DFT results

crystal  symmetry  theory  magnetisation with spins free to turn [T]  lead of the lowest order, collinear or not, over parallel spins [meV per magnetic atom]
tetragonal Ca2Mn5Al3  I4/mmm  LDA  0.32  100